DFT results

Q: What does PBEsol+DMFT at 600 K with a fixed double counting, paramagnetic give for VNi3S4 (space group C2/m) (double counting: fixed, kelvin: 600)?
A: The DMFT gap in the paramagnetic phase is 0.0 eV, the DMFT mass enhancement is 2.6, the Sommerfeld constant per formula unit calculated within DMFT is 57.2 mJ/(mol K²), the max. long-lived local moment mz (DMFT, PM phase) is 1.8 μB and the largest DMFT instantaneous on-site magnetic moment (z component) is 2.39 μB.

Task: estimate the r²SCAN result for LaBiMgO6Te (space group R3).
Answer: formation enthalpy -2.11 eV per atom